[r2SCAN+rVV10] ThSe2 (Pnma, #62): ratio of bulk to shear moduli (K/G) = 2.67, longitudinal speed of sound = 3.93 km/s, transverse sound velocity = 1.97 km/s, mean sound velocity vm = 2.21 km/s, Debye temperature = 223 K, minimum lattice thermal conductivity = 0.51 W/(m K)
[DFT-r2SCAN] ScMg5 (C2/m, #12): number of 3d electrons per scandium atom in filled states = 2.2, occupied Sc 3d band center relative to the Fermi level = -0.98 eV